First-principles data

Crystal; Space group; Case; Theory; Remark; Surface energy [J/m2]
tetragonal SnMnTl2Te4(110) slab; I-42m, tetragonal; -; r2SCAN+rVV10; -; 0.30
monoclinic MoFeCa2O6(010) slab; P21/c, monoclinic; 11.0 Å thick film; PBEsol; -; 1.10
chalcostibite copper antimony disulfide(102) slab; Pnma, orthorhombic; terminated by S over 2 Cu; r2SCAN+rVV10; -; 0.53
hexagonal Zn3Ag2Y(0001) slab; P6/mmm, hexagonal; terminated by a half layer of Zn over YAg2; r²SCAN; -; 1.28
cubic V6TiGe(312) slab; Pm-3, cubic; -; r²SCAN; -; 2.59
monoclinic MoYN2(31-1) slab; C2/m, monoclinic; -; r²SCAN; -; 1.08
cubic HfNaRbTeO6(110) slab; F-43m, cubic; -; r2SCAN+rVV10; -; 1.82
InSb3O6; Ia-3; (110) surface; r2SCAN+rVV10; perhaps lowered by a distortion; 0.02